Computed values

r2SCAN meta-GGA predicts that tetragonal Cu2N4Sr5 in #130 has a quadrupole coupling size (N) of 1.08 MHz and a highest NQR line (N) of 0.926 MHz.

r2SCAN+rVV10 predicts that Sr2CaGaO in P4/mmm has a quadrupole coupling size (Ca) of 7.22 MHz, a highest NQR line (Ca) of 1.55 MHz, a field gradient Vzz (Ga) of 8.39 ×10²¹ V/m², a field gradient's asymmetry (Ga) of 0.00, a quadrupole coupling size (Ga) of 34.7 MHz and a highest NQR line (Ga) of 17.4 MHz.

r2SCAN meta-GGA gives hexagonal BaPd4Sn2Sr in #187 a quadrupole coupling size (Sr) of 50.5 MHz, a highest NQR line (Sr) of 8.42 MHz, a field gradient Vzz (Sn) of 15.9 ×10²¹ V/m² and a field gradient's asymmetry (Sn) of 0.00.

r2SCAN meta-GGA gives hexagonal Al3CoHf3Si2 in #189 a quadrupole coupling size (Co) of 8.79 MHz, a highest NQR line (Co) of 1.88 MHz, a field gradient Vzz (Al) of -1.90 ×10²¹ V/m², a field gradient's asymmetry (Al) of 0.11, a quadrupole coupling size (Al) of 6.74 MHz and a highest NQR line (Al) of 2.02 MHz.

r2SCAN meta-GGA gives rhombohedral AlAu2La in #166 a quadrupole coupling size (Al) of 5.46 MHz and a highest NQR line (Al) of 1.64 MHz.

r2SCAN meta-GGA predicts that cubic Co2Mg3Si in #227 has a quadrupole coupling size (Co) of 7.46 MHz, a highest NQR line (Co) of 1.60 MHz, a field gradient Vzz (Si) of -3.06 ×10²¹ V/m² and a field gradient's asymmetry (Si) of 0.00.

r2SCAN meta-GGA gives Ba2LuCu3O7 in Pmmm a quadrupole coupling size (Lu) of 290 MHz and a highest NQR line (Lu) of 60.4 MHz.

r2SCAN+rVV10 predicts that KLiTe in P4/nmm has a quadrupole coupling size (Li) of 0.036 MHz, a highest NQR line (Li) of 0.018 MHz, a field gradient Vzz (Te) of 1.90 ×10²¹ V/m² and a field gradient's asymmetry (Te) of 0.00.

r2SCAN meta-GGA predicts that orthorhombic AuGeZr in #62 has a quadrupole coupling size (Ge) of 37.6 MHz and a highest NQR line (Ge) of 6.18 MHz.

r2SCAN+rVV10 predicts that trigonal Br6CaCdSr in #163 has a quadrupole coupling size (Br) of 102 MHz and a highest NQR line (Br) of 58.3 MHz.

r2SCAN+rVV10 gives monoclinic Al2S6SnSr in #15 a quadrupole coupling size (Al) of 1.45 MHz, a highest NQR line (Al) of 0.406 MHz, a field gradient Vzz (Sn) of 4.79 ×10²¹ V/m² and a field gradient's asymmetry (Sn) of 0.96.

r2SCAN meta-GGA gives Ca2CuGeSi2 in Fmmm a quadrupole coupling size (Ge) of 26.2 MHz, a highest NQR line (Ge) of 4.35 MHz, a field gradient Vzz (Si) of -2.26 ×10²¹ V/m² and a field gradient's asymmetry (Si) of 0.79.